Calculated properties

MACE-MPA-0 (machine-learned potential) gives HfSiC<sub>2</sub> [R3m, No. 160] a cell volume (hexagonal axes, Z = 3) of 161.4 Å³.
DFT (LDA) gives K<sub>2</sub>GaBO<sub>4</sub> [F-43m, No. 216] a unit-cell volume (32 atoms) of 431.5 Å³.